Computed values

## InOF (#70)
r2SCAN results
bulk modulus: 159 GPa

## Fe3Co2PdNi6 (Pm)
EAM (force field) results
bulk modulus: 154 GPa

## Hf2MoO6 (#2)
r2SCAN+U results
bulk modulus: 239 GPa

## LaCu3Ru4O12 (Im-3)
r2SCAN results
bulk modulus: 234 GPa

## YbMgGe (Pnma)
r2SCAN results
bulk modulus: 56 GPa

## Y3Te2S2 (C2/m)
r2SCAN+rVV10 results
bulk modulus: 57 GPa

## Li2Ti2CoIrSi2 (I-42d)
r2SCAN results
bulk modulus: 173 GPa

## NbFeSb (#216)
OFR2 results
bulk modulus: 181 GPa

## PbCd3SeTe3 (R3m)
PET-OMAD-S (machine-learned potential) results
bulk modulus: 38 GPa

## NiZnAl (P42/mmc)
SevenNet-0 (machine-learned potential) results
bulk modulus: 105 GPa

## NaPbNdIrO6 (#4)
r2SCAN results
bulk modulus: 100 GPa

## VPdPt (#63)
r2SCAN results
bulk modulus: 204 GPa

## Ti2AlN (P63/mmc)
revTPSS results
bulk modulus: 166 GPa
lab value: bulk modulus 169 GPa (MAX phase)

## Y3CoAl3Ge2 (P-62m)
r2SCAN results
bulk modulus: 97 GPa

## NbCo2B4 (#71)
r2SCAN results
bulk modulus: 304 GPa

## Ni2PSb2Cl (#4)
PET-OMat-S (machine-learned potential) results
bulk modulus: 80 GPa

## Sr18NiTi6Ge2O36 (#69)
r2SCAN results
bulk modulus: 136 GPa

## Ge7C (#25)
PET-OMat-S (machine-learned potential) results
bulk modulus: 69 GPa

## MgZn2O3 (#9)
r2SCAN results
bulk modulus: 141 GPa

## Y3Ag2Al (#123)
r2SCAN results
bulk modulus: 70 GPa

## Mg2Pd5Ag (#139)
r2SCAN results
bulk modulus: 134 GPa

## MgRuGa2 (#14)
r2SCAN results
bulk modulus: 105 GPa

## SrAgPt2Sn (I-4m2)
PET-MAD-S 1.6 (machine-learned potential) results
bulk modulus: 91 GPa

## Sc2HfFe9 (R-3m)
r2SCAN results
bulk modulus: 135 GPa

## TbRuB2 (Pnma)
r2SCAN results
bulk modulus: 193 GPa

## HgSbAs (P3m1)
r2SCAN+rVV10 results
bulk modulus: 34 GPa

## CuGaCOCl4 (#2)
r2SCAN+rVV10 results
bulk modulus: 12 GPa

## Ti3TlC (#221)
vdW-DF-cx results
bulk modulus: 156 GPa

## K2SrCdSb2 (#26)
r2SCAN results
bulk modulus: 25 GPa

## wadeite-type Tl2TiSi3O9
r2SCAN results
bulk modulus: 83 GPa

## Ba2Sr2In (#139)
r2SCAN results
bulk modulus: 13 GPa

## pyrochlore Lu2Ti2O7
r2SCAN results
bulk modulus: 211 GPa